First-principles data

r²SCAN+rVV10 gives Ba$_8$H$_2$As$_4$O (space group I4/mmm, tetragonal) a ΔE(VB1–VB2) of 0.00 eV.
r²SCAN+rVV10 predicts that C8H12F6N4O6S2Zn (space group P-1) has a ΔE(VB1–VB2) of 0.08 eV.
r²SCAN+rVV10 predicts that ZnC$_8$O$_4$F$_4$·4H$_2$O (space group P-1, triclinic) has a ΔE(VB1–VB2) of 0.29 eV.
r2SCAN meta-GGA gives ZrSrF$_6$ (space group Fm-3m, cubic) a ΔE(VB1–VB2) of 0.00 eV.
r²SCAN+rVV10 predicts that C$_{12}$H$_{13}$IN$_2$O$_4$ (space group P2$_1$, monoclinic) has a ΔE(VB1–VB2) of 0.00 eV.
r²SCAN+rVV10 predicts that C$_{15}$H$_{15}$F$_3$N$_2$O$_2$S (space group P-1, triclinic) has a ΔE(VB1–VB2) of 0.05 eV.
r2SCAN meta-GGA gives Zr$_5$CaBa$_4$O$_{15}$ (space group P4/m, tetragonal) a ΔE(VB1–VB2) of 0.00 eV.
r²SCAN+rVV10 gives C$_{14}$H$_{14}$BrNO$_3$ (space group P-1, triclinic) a ΔE(VB1–VB2) of 0.01 eV.
r²SCAN+rVV10 gives C$_{11}$H$_{14}$ClN$_3$O$_2$S (space group P-1, triclinic) a ΔE(VB1–VB2) of 0.05 eV.
r2SCAN meta-GGA gives VAg$_5$O$_4$F$_2$ (space group Amm2, orthorhombic) a ΔE(VB1–VB2) of 0.34 eV.
r2SCAN meta-GGA predicts that Al$_2$ZnS$_4$ (space group Pm, monoclinic) has a ΔE(VB1–VB2) of 0.98 eV.
r²SCAN+rVV10 predicts that C$_{11}$H$_{22}$N$_2$S$_4$ (space group P2$_1$, monoclinic) has a ΔE(VB1–VB2) of 0.00 eV.
r2SCAN meta-GGA predicts that Na2CoH5 (space group P4/mmm) has a ΔE(VB1–VB2) of 0.00 eV.
r²SCAN+rVV10 predicts that BiRb$_2$HBr$_6$ (space group Cm, monoclinic) has a ΔE(VB1–VB2) of 0.48 eV.
r2SCAN meta-GGA gives La$_2$OSe$_2$ (space group P2$_1$/c, monoclinic) a ΔE(VB1–VB2) of 0.10 eV.
r2SCAN meta-GGA predicts that GaKH$_3$BP$_2$O$_{10}$ (space group C2/c, monoclinic) has a ΔE(VB1–VB2) of 0.00 eV.